[SCAN] Y-Ag-Cu-In compound YAgCuIn in #216: cell volume V (16 atoms) = 308.0 Å³